Computed values

When In3Sn (C2/m) is calculated with r²SCAN, the E_coh is 2.56 eV atom⁻¹, the total density of states (TDOS) at EF is 0.45 per eV per atom, the Sommerfeld constant without mass enhancement is 4.28 mJ/(mol K²), the theoretical density is 7.23 g/cm3 and the E_form (SOC) is 0.059 eV atom⁻¹.
When In8SnBi2 (Immm) is calculated with r²SCAN, the E_coh is 2.42 eV atom⁻¹, the total density of states (TDOS) at EF is 0.39 per eV per atom, the Sommerfeld constant without mass enhancement is 10.0 mJ/(mol K²), the theoretical density is 7.65 g/cm3 and the E_form (SOC) is 0.043 eV atom⁻¹.
We ran r2SCAN+rVV10 on Ce3SiCl3 (Pm-3m) and found that its E_coh is 4.96 eV atom⁻¹, its total density of states (TDOS) at EF is 0.52 per eV per atom, its Sommerfeld constant without mass enhancement is 8.61 mJ/(mol K²) and its theoretical density is 4.62 g/cm3.
We ran r²SCAN on Mg2Ir2Ga3 (C2/m) and found that its E_coh is 4.24 eV atom⁻¹, its total density of states (TDOS) at EF is 0.34 per eV per atom, its Sommerfeld constant without mass enhancement is 5.67 mJ/(mol K²), its theoretical density is 9.03 g/cm3 and its E_form (SOC) is -0.487 eV atom⁻¹.
We ran r²SCAN on Sr2In17 (R-3m) and found that its E_coh is 2.52 eV atom⁻¹, its total density of states (TDOS) at EF is 0.38 per eV per atom, its Sommerfeld constant without mass enhancement is 16.9 mJ/(mol K²) and its theoretical density is 6.71 g/cm3.
We ran r²SCAN on SrLa2Ir (R3m) and found that its E_coh is 4.71 eV atom⁻¹, its total density of states (TDOS) at EF is 0.74 per eV per atom, its Sommerfeld constant without mass enhancement is 7.00 mJ/(mol K²), its theoretical density is 5.80 g/cm3 and its E_form (SOC) is -0.492 eV atom⁻¹.
When Ba5Mg (P4/mmm) is calculated with r²SCAN, the E_coh is 2.01 eV atom⁻¹, the total density of states (TDOS) at EF is 0.82 per eV per atom, the Sommerfeld constant without mass enhancement is 11.64 mJ/(mol K²) and the theoretical density is 3.31 g/cm3.
When In (Fddd) is calculated with r²SCAN, the E_coh is 2.40 eV atom⁻¹, the total density of states (TDOS) at EF is 0.41 per eV per atom, the Sommerfeld constant without mass enhancement is 0.96 mJ/(mol K²) and the theoretical density is 7.23 g/cm3. Experimentally, In (I4/mmm) has a cohesive energy of 2.49 eV per atom (sublimation energy) and a Sommerfeld coefficient of 1.672 mJ/(mol K²). Experimentally, In (face-centred tetragonal, I4/mmm) has a density of 7.3 g/cm³ (293 K).
When Ti5Mn4Au (P4/mmm) is calculated with r²SCAN, the E_coh is 4.17 eV atom⁻¹, the total density of states (TDOS) at EF is 0.69 per eV per atom, the Sommerfeld constant without mass enhancement is 16.4 mJ/(mol K²), the theoretical density is 7.65 g/cm3 and the E_form (SOC) is -0.203 eV atom⁻¹.
We ran r²SCAN on NbNiP8 (P-31c) and found that its E_coh is 4.17 eV atom⁻¹, its total density of states (TDOS) at EF is 0.25 per eV per atom, its Sommerfeld constant without mass enhancement is 6.0 mJ/(mol K²) and its theoretical density is 4.33 g/cm3.
We ran r²SCAN on V3W3Al2 (Pmm2) and found that its E_coh is 5.79 eV atom⁻¹, its total density of states (TDOS) at EF is 0.83 per eV per atom, its Sommerfeld constant without mass enhancement is 15.60 mJ/(mol K²), its theoretical density is 10.82 g/cm3 and its E_form (SOC) is -0.143 eV atom⁻¹.
When Ca3In12Sn (P4/mmm) is calculated with r²SCAN, the E_coh is 2.68 eV atom⁻¹, the total density of states (TDOS) at EF is 0.46 per eV per atom, the Sommerfeld constant without mass enhancement is 17.3 mJ/(mol K²), the theoretical density is 6.45 g/cm3 and the E_form (SOC) is -0.286 eV atom⁻¹.